Calculated properties

PbS(110)/Cu2O(110) interface
functional: r²SCAN+rVV10 with HSE06 band edges
conduction offset (film less substrate): -1.33 eV